Calculated properties

Q: What does r²SCAN+rVV10 shifted to the HSE06 gap give for hexagonal Cs₃TeSe [#174]?
A: The theoretical E_onset − E_g is 1.46 eV, the direct absorption onset at α = 10 μm⁻¹ is 3.83 eV, the direct absorption coefficient at 589 nm is 0.00 per μm and the ideal solar cell efficiency η (thickness L = 0.5 μm, direct absorption) is 6.3 %.

Task: estimate the r²SCAN result for NaCdPO4 [Pnma] (at 600 K).
Answer: κ_L,a 1.3 W/m-K, b-axis lattice thermal conductivity 1.9 W/m-K and lattice thermal conductivity κ_l in the c direction 1.6 W/m-K

Q: What does r²SCAN give for orthorhombic Sn₂Pt₅Ba [#71]?
A: The small-sphere absorption in water over the 400–700 nm range is 21 μm²/μm³ and the small-sphere absorption in water over the 700–1350 nm range is 5.1 μm²/μm³.

Task: estimate the r²SCAN+U+rVV10 result for hexagonal VI₃ (vanadium triiodide) [#193].
Answer: shear elastic modulus 7 GPa and Young's modulus (Y) 18 GPa

Task: estimate the HSE result for Si-site Yb (Yb_{Si}) in a-SiN₁.₃₃₃ (mean over sites) (remark: this method failed its lab check in oxides; a learned potential made the glass).
Answer: E(0/-) - E_VBM 0.80 eV, E_CBM - E(0/-) 3.41 eV, E(-/2-) - E_VBM 3.82 eV and E_CBM - E(-/2-) 0.39 eV

Q: What does rVV10 give for monoclinic TaSn₃TeSe₇ [#6]?
A: The mean Sn-site bond distance (CN = 6) is 2.850 Å.

Q: What does r²SCAN+rVV10 with HSE06 band edges give for SrBr₂ (100) on a Ge (111) substrate?
A: The VBO (SrBr₂ relative to Ge) is -2.89 eV and the CBO (SrBr₂ relative to Ge) is 1.94 eV.

Q: What does r²SCAN+rVV10 give for rhombohedral Bi₃Mg₃La [#148]?
A: The conduction-band effective mass is 0.58 m₀.